Simulation summary

DFT (r2SCAN) gives titanium tantalum nitride (Ti3TaN4) [Pm-3m, No. 221] a total magnetization per formula unit of 0.00 Bohr magnetons.

DFT (r2SCAN) predicts that tantalum nickel silicide (TaNiSi) [Pnma, No. 62] has a total magnetic moment per formula unit of 0.00 μB.

DFT (PBEsol) gives intermetallic FeIr3 [Pm-3m, No. 221] a total spin moment per formula unit of 0.00 μB.

HISS predicts that cesium iron fluoride (Cs2FeF5) [P4/mmm, No. 123] has a magnetic moment of 0.00 μB per formula unit.

DFT (PBEsol) gives intermetallic NiPt [R-3m, No. 166] a magnetic moment of 1.05 μB/formula unit.

DFT (PBEsol) predicts that yttrium cobalt antimonide (YCoSb2) [P4/nmm, No. 129] (remark: other calculations of this phase find no net moment) has a total magnetic moment of 0.81 μB per formula unit.

r²SCAN+U predicts that α-FeLiPO4 has a magnetic moment of 0.00 μB/formula unit.

DFT (r2SCAN) predicts that ZnY4C2S [P-6m2, No. 187] has a total spin moment of 0.00 μB/formula unit.